Q: What does r2SCAN+rVV10 give for SnN2Te2 (space group C2/m, No. 12)?
A: The mean Bader effective charge Q_B of Sn is 0.91 e, the mean Bader effective charge Q_B of N is -0.02 e and the mean Bader effective charge Q_B of Te is -0.44 e.

Task: estimate the DFT-r2SCAN result for intermetallic UCu4Ag (space group F-43m, No. 216).
Answer: mean Bader effective charge Q_B of U 1.44 e, mean Bader effective charge Q_B of Cu -0.26 e and mean Bader effective charge Q_B of Ag -0.38 e

Q: What does r2SCAN+U give for thallium uranium chloride (Tl3UCl6) (space group P21/c, No. 14)?
A: The mean Bader effective charge Q_B of Tl is 0.77 e, the mean Bader effective charge Q_B of U is 2.13 e and the mean Bader effective charge Q_B of Cl is -0.74 e.

Task: estimate the r2SCAN+rVV10 result for Cs2CeCl4F2 (space group C2/m, No. 12).
Answer: mean Bader effective charge Q_B of Cs 0.89 e, mean Bader effective charge Q_B of Ce 2.37 e, mean Bader effective charge Q_B of Cl -0.69 e and mean Bader effective charge Q_B of F -0.70 e

Q: What does r2SCAN+U give for thallium manganese fluoride (TlMnF4) (space group C2/c, No. 15)?
A: The mean Bader effective charge Q_B of Tl is 0.90 e, the mean Bader effective charge Q_B of Mn is 2.05 e and the mean Bader effective charge Q_B of F is -0.74 e.

Task: estimate the DFT-r2SCAN result for Ba3IrO7 (space group P4/mbm).
Answer: mean Bader effective charge Q_B of Ba 1.61 e, mean Bader effective charge Q_B of Ir 2.52 e and mean Bader effective charge Q_B of O -1.05 e

Task: estimate the DFT-r2SCAN result for Cd2OTe (space group I-42d, No. 122).
Answer: mean Bader effective charge Q_B of Cd 0.93 e, mean Bader effective charge Q_B of O -1.19 e and mean Bader effective charge Q_B of Te -0.66 e

Task: estimate the r2SCAN+U result for Co3(SeO3)3·H2O (space group P-1, No. 2).
Answer: mean Bader effective charge Q_B of Co 1.46 e, mean Bader effective charge Q_B of H 0.65 e, mean Bader effective charge Q_B of Se 2.05 e and mean Bader effective charge Q_B of O -1.18 e

Task: estimate the DFT-r2SCAN result for P2SeO7 (space group Pa-3, No. 205).
Answer: mean Bader effective charge Q_B of P 3.91 e, mean Bader effective charge Q_B of Se 2.27 e and mean Bader effective charge Q_B of O -1.44 e

Q: What does DFT-r2SCAN give for intermetallic NbGa2Al (space group I4/mmm, No. 139)?
A: The mean Bader effective charge Q_B of Nb is 0.11 e, the mean Bader effective charge Q_B of Ga is -0.42 e and the mean Bader effective charge Q_B of Al is 0.73 e.

Q: What does DFT-r2SCAN give for intermetallic Nb2Rh3In (space group P4/mmm, No. 123)?
A: The mean Bader effective charge Q_B of Nb is 1.13 e, the mean Bader effective charge Q_B of Rh is -0.93 e and the mean Bader effective charge Q_B of In is 0.54 e.

Task: estimate the DFT-r2SCAN result for intermetallic NbV5Mo4 (space group P4/mmm, No. 123).
Answer: mean Bader effective charge Q_B of Nb -0.08 e, mean Bader effective charge Q_B of V 0.55 e and mean Bader effective charge Q_B of Mo -0.67 e

Q: What does DFT-r2SCAN give for hafnium titanium sulfide (HfTi2S) (space group Cmcm, No. 63)?
A: The mean Bader effective charge Q_B of Hf is 0.63 e, the mean Bader effective charge Q_B of Ti is 0.60 e and the mean Bader effective charge Q_B of S is -1.83 e.

Q: What does DFT-r2SCAN give for bismuth copper manganese sulfide (Bi2CuMnS5) (space group Cmc21, No. 36)?
A: The mean Bader effective charge Q_B of Bi is 1.33 e, the mean Bader effective charge Q_B of Cu is 0.58 e, the mean Bader effective charge Q_B of Mn is 1.32 e and the mean Bader effective charge Q_B of S is -0.91 e.

Task: estimate the DFT-r2SCAN result for Y2Au15In2 (space group R-3m).
Answer: mean Bader effective charge Q_B of Y 1.95 e, mean Bader effective charge Q_B of Au -0.34 e and mean Bader effective charge Q_B of In 0.59 e

Task: estimate the r2SCAN+rVV10 result for C13H17BrCl2N2OPtS (space group P-1, No. 2).
Answer: mean Bader effective charge Q_B of Br -0.09 e and mean Bader effective charge Q_B of Cl -0.57 e

Task: estimate the r2SCAN+rVV10 result for C3BiH9 (space group P-1, No. 2).
Answer: mean Bader effective charge Q_B of C -0.38 e, mean Bader effective charge Q_B of Bi 0.98 e and mean Bader effective charge Q_B of H 0.02 e

Task: estimate the DFT-r2SCAN result for scandium molybdenum nitride (ScMoN2) (space group R-3m, No. 166).
Answer: mean Bader effective charge Q_B of Sc 1.83 e, mean Bader effective charge Q_B of Mo 1.62 e and mean Bader effective charge Q_B of N -1.73 e

Task: estimate the DFT-r2SCAN result for barium gallium germanide (Ba2Ga3Ge) (space group Fmmm, No. 69).
Answer: mean Bader effective charge Q_B of Ba 1.23 e, mean Bader effective charge Q_B of Ga -0.49 e and mean Bader effective charge Q_B of Ge -1.00 e

Task: estimate the r2SCAN+U+rVV10 result for lithium manganese tin bromide (Li2MnSnBr6) (space group R3, No. 146).
Answer: mean Bader effective charge Q_B of Li 0.91 e, mean Bader effective charge Q_B of Mn 1.37 e, mean Bader effective charge Q_B of Sn 1.21 e and mean Bader effective charge Q_B of Br -0.73 e

Task: estimate the DFT-r2SCAN result for intermetallic Sr2AuIn2 (space group Amm2, No. 38).
Answer: mean Bader effective charge Q_B of Sr 1.33 e, mean Bader effective charge Q_B of Au -1.22 e and mean Bader effective charge Q_B of In -0.72 e

Q: What does r2SCAN+rVV10 give for C10H13Cl2N3O4 (space group P-1, No. 2)?
A: The mean Bader effective charge Q_B of C is 0.50 e, the mean Bader effective charge Q_B of H is 0.35 e, the mean Bader effective charge Q_B of O is -1.28 e, the mean Bader effective charge Q_B of N is -1.33 e and the mean Bader effective charge Q_B of Cl is -0.23 e.

Q: What does DFT-r2SCAN give for lithium dysprosium sulfide (LiDyS2) (space group R-3m, No. 166)?
A: The mean Bader effective charge Q_B of Li is 0.91 e, the mean Bader effective charge Q_B of Dy is 1.95 e and the mean Bader effective charge Q_B of S is -1.43 e.

Task: estimate the r2SCAN+U result for CrTiO3(OH) (space group Pmc21, No. 26).
Answer: mean Bader effective charge Q_B of Cr 1.92 e, mean Bader effective charge Q_B of Ti 2.37 e, mean Bader effective charge Q_B of O -1.23 e and mean Bader effective charge Q_B of H 0.63 e

Q: What does DFT-r2SCAN give for lanthanum platinum germanide (LaPtGe2) (space group Immm, No. 71)?
A: The mean Bader effective charge Q_B of La is 1.56 e, the mean Bader effective charge Q_B of Pt is -1.21 e and the mean Bader effective charge Q_B of Ge is -0.18 e.

Task: estimate the DFT-r2SCAN result for intermetallic Ti5AuIn4 (space group P4/mmm, No. 123).
Answer: mean Bader effective charge Q_B of Ti 0.97 e, mean Bader effective charge Q_B of Au -1.42 e and mean Bader effective charge Q_B of In -0.86 e

Q: What does r2SCAN+rVV10 give for GaHSe (space group Cm, No. 8)?
A: The mean Bader effective charge Q_B of Ga is 0.73 e, the mean Bader effective charge Q_B of H is -0.01 e and the mean Bader effective charge Q_B of Se is -0.73 e.

Q: What does r2SCAN+rVV10 give for barium iridium gold antimonide (BaIrAuSb2) (space group P4/nmm, No. 129)?
A: The mean Bader effective charge Q_B of Ba is 1.29 e, the mean Bader effective charge Q_B of Ir is -1.11 e, the mean Bader effective charge Q_B of Au is -0.61 e and the mean Bader effective charge Q_B of Sb is 0.22 e.

Q: What does DFT-r2SCAN give for CoGeTe (space group Pbca, No. 61)?
A: The mean Bader effective charge Q_B of Co is -0.05 e, the mean Bader effective charge Q_B of Ge is 0.22 e and the mean Bader effective charge Q_B of Te is -0.17 e.

Q: What does DFT-r2SCAN give for copper zinc silicide (Cu14ZnSi) (space group Amm2, No. 38)?
A: The mean Bader effective charge Q_B of Cu is -0.02 e, the mean Bader effective charge Q_B of Zn is 0.24 e and the mean Bader effective charge Q_B of Si is -0.01 e.

Q: What does DFT-r2SCAN give for strontium gallium nitride (Sr6Ga2N) (space group P21/c, No. 14)?
A: The mean Bader effective charge Q_B of Sr is 1.20 e, the mean Bader effective charge Q_B of Ga is -2.37 e and the mean Bader effective charge Q_B of N is -2.04 e.

Task: estimate the r2SCAN+rVV10 result for C12H8N6O2S (space group C2/c).
Answer: mean Bader effective charge Q_B of C 0.12 e, mean Bader effective charge Q_B of H 0.10 e, mean Bader effective charge Q_B of O -1.35 e, mean Bader effective charge Q_B of N -0.55 e and mean Bader effective charge Q_B of S 3.71 e